## NaTlSe (P3m1)
r2SCAN+rVV10 results
heat of formation: -0.76 eV per atom

## SrPtO<sub>3</sub> (Imma), +2% biaxial strain parallel to (100), zero out-of-plane strain
r2SCAN results
E(ε) − E(0): 12.63 meV per atom
avg. in-plane stress (+ = tension): 7.695 GPa